Calculated properties

According to r2SCAN+rVV10, tetragonal AuBaBi in I4₁md, No. 109 has an energy above hull of 64 meV/atom, a cohesive energy of 3.72 eV/atom, a states at Fermi level of 0.12 per eV per atom, an unenhanced Sommerfeld coefficient of 0.84 mJ/(mol K²), a density of 9.19 g/cm³ and a formation energy with spin-orbit coupling of -0.837 eV/atom.
According to DFT (r2SCAN), WRh9Ga2 in P4/mmm has an energy above hull of 39 meV/atom, a cohesive energy of 5.53 eV/atom, a states at Fermi level of 0.91 per eV per atom, an unenhanced Sommerfeld coefficient of 25.8 mJ/(mol K²), a density of 12.43 g/cm³ and a formation energy with spin-orbit coupling of -0.307 eV/atom.
At the DFT (r2SCAN) level, rhombohedral AsSSc₂ in R3̄m, No. 166 shows an energy above hull of 6 meV/atom, a cohesive energy of 5.34 eV/atom, a states at Fermi level of 0.37 per eV per atom, an unenhanced Sommerfeld coefficient of 3.52 mJ/(mol K²) and a density of 4.27 g/cm³.
At the DFT (r2SCAN) level, tetragonal AgCu₃La₂Sn₄ in P4̄m2, No. 115 shows an energy above hull of 10 meV/atom, a cohesive energy of 4.03 eV/atom, a states at Fermi level of 0.35 per eV per atom, an unenhanced Sommerfeld coefficient of 8.2 mJ/(mol K²), a density of 7.86 g/cm³ and a formation energy with spin-orbit coupling of -0.485 eV/atom.